Simulation summary

## TiSi<sub>2</sub>O<sub>6</sub> (space group C2)
DFT-r2SCAN results
minimum first-shell distance around O: 1.617 angstrom
distance from O to its farthest first-shell neighbor: 1.810 angstrom